Calculated properties

formula; symmetry; functional; result; measured
InSe2; Cmcm; r2SCAN; "E_hull 77 meV per atom; cohesive energy 2.98 eV/atom; N(EF) 0.16 per eV per atom; unrenormalized Sommerfeld coefficient γ0 1.14 mJ/(mol K²); ρ_calc 6.11 g/cm3"; -
Cu4HgF12; Immm; r2SCAN; "E_hull 3 meV per atom; cohesive energy 3.28 eV/atom; N(EF) 0.09 per eV per atom; unrenormalized Sommerfeld coefficient γ0 3.7 mJ/(mol K²); ρ_calc 5.18 g/cm3; formation energy E_f calculated with spin–orbit coupling (SOC) -1.709 eV/atom"; -
hexagonal ThIrGa; No. 189; r2SCAN; "E_hull 0.0 meV per atom; cohesive energy 6.29 eV/atom; N(EF) 0.57 per eV per atom; unrenormalized Sommerfeld coefficient γ0 4.05 mJ/(mol K²); ρ_calc 13.31 g/cm3; formation energy E_f calculated with spin–orbit coupling (SOC) -0.989 eV/atom"; -
B2 ScPd; -; r2SCAN; "E_hull 0.0 meV per atom; cohesive energy 4.97 eV/atom; N(EF) 0.60 per eV per atom; unrenormalized Sommerfeld coefficient γ0 2.82 mJ/(mol K²); ρ_calc 7.03 g/cm3"; Sommerfeld coefficient = 3.68 mJ/(mol K²) (CsCl type)
triclinic Ta3WMo8; No. 1; r2SCAN; "E_hull 31 meV per atom; cohesive energy 6.52 eV/atom; N(EF) 0.43 per eV per atom; unrenormalized Sommerfeld coefficient γ0 12.1 mJ/(mol K²); ρ_calc 12.79 g/cm3; formation energy E_f calculated with spin–orbit coupling (SOC) -0.111 eV/atom"; -
orthorhombic FeAl5; No. 51; r2SCAN; "E_hull 84 meV per atom; cohesive energy 3.84 eV/atom; N(EF) 0.31 per eV per atom; unrenormalized Sommerfeld coefficient γ0 4.44 mJ/(mol K²); ρ_calc 3.51 g/cm3"; -
rhombohedral Ca3NiPt8; No. 166; r2SCAN; "E_hull 53 meV per atom; cohesive energy 5.45 eV/atom; N(EF) 0.56 per eV per atom; unrenormalized Sommerfeld coefficient γ0 15.7 mJ/(mol K²); ρ_calc 13.49 g/cm3; formation energy E_f calculated with spin–orbit coupling (SOC) -0.733 eV/atom"; -
orthorhombic MoNi5Rh6; No. 65; r2SCAN; "E_hull 55 meV per atom; cohesive energy 5.17 eV/atom; N(EF) 0.86 per eV per atom; unrenormalized Sommerfeld coefficient γ0 24.2 mJ/(mol K²); ρ_calc 10.97 g/cm3"; -